First-principles data

crystal	space group	functional	volume of the conventional unit cell (18 atoms) [Å³]
V3CoNi2Si3	#38	r²SCAN	218.2